Q: What does r²SCAN+rVV10 give for HoCe$_2$Rb$_3$S$_6$ (space group C2/m)?
A: The density-of-states mass of conduction electrons is 1.3 m0, the effective density of states at the conduction band edge at 300 K is 3.5e+19 per cm³, the spacing of the two lowest conduction bands in the spin channel of the CBM is 0.08 eV, the ΔE from CBM to opposite-spin CBM is 0.11 eV, the density of states effective mass of holes is 14 m0 and the effective density of states for holes at T = 300 K is 1.3e+21 per cm³.

Task: estimate the r²SCAN+rVV10 result for LaPb$_2$NaBr$_8$ (space group P2/m).
Answer: density-of-states mass of conduction electrons 3.8 m0, effective density of states at the conduction band edge at 300 K 1.9e+20 per cm³, energy separation between the two lowest conduction bands 0.01 eV, m$_h$* 1.5 m0, density of states effective mass of holes 2.5 m0 and effective density of states for holes at T = 300 K 1e+20 per cm³